Calculated properties

Q: What does vdW-DF3-opt2 give for α-TiPt?
A: The spin moment of Ti is 0.00 μB.